First-principles data

DFT-r2SCAN gives Y2PdGe3 (P6/mmm, hexagonal) a volume of the unit cell (12 atoms) of 247.6 Å³.

MACE-MPA-0+D3(BJ) (machine-learned potential) predicts that Sc4Al3N7 (R-3m, rhombohedral) has a volume of the unit cell (hexagonal axes) of 418.6 Å³, a number of atoms in the cell of 42 and a volume per atom of 9.966 Å³.